Computed values

| crystal | space group | case | method | calculated band gap E_g [eV] |
|---|---|---|---|---|
| rhombohedral KRhSe₂ | R3m | +3% (0001) biaxial strain, out-of-plane dimension fixed | TASK | 1.3 |